1. orthorhombic RuBiPb in Fdd2: SOGGA cell volume 1125 Å³, number of atoms in the cell 48
2. NbCo in Pm-3m: DFT (r2SCAN) volume of the conventional unit cell 29.52 Å³, number of formula units Z 1
3. Cs2SiF6 in Fm-3m: DFT-LDA volume of the unit cell 630.9 Å³, number of formula units Z 4
4. monoclinic Cd3Se2Te in P2/m: PET-OMAD-S (machine-learned potential) unit cell volume (Z = 2) 287.6 Å³
5. tetragonal Mo2RuCu in P4mm: PET-OMAD-S (machine-learned potential) unit cell volume 55.76 Å³, number of formula units Z 1
6. monoclinic SnZr2O6 in C2: DFT (PBEsol) unit cell volume 426.2 Å³, number of formula units Z 2
7. tetragonal Ag3Zn3In in I4mm: DFT (r2SCAN) cell volume 234.6 Å³, number of formula units Z 2
8. Hf2Al4C5 in R-3m: DFT (r2SCAN) unit cell volume (hexagonal axes) 390.4 Å³, number of atoms in the cell 33